First-principles data

At the DFT-r2SCAN level, Ti10Cd2PbB16 (P3m1) shows a cell volume V of 303.0 Å³, a number of atoms in the cell of 29 and a volume per atom of 10.45 Å³.
According to MACE-MPA-0 (machine-learned potential), ordered PbS0.5Se0.5 (Pmmn) has a conventional cell volume (8 atoms) of 230.1 Å³.
At the DFT-r2SCAN level, MgZn6Se7 (R3m) shows a volume of the conventional unit cell (hexagonal axes) of 975.0 Å³, a number of formula units Z of 3 and a volume per atom of 23.21 Å³.
At the DFT-PBEsol level, Hf8AlGa3N4 (R-3m) shows a unit cell volume (hexagonal axes, 48 atoms) of 727.7 Å³.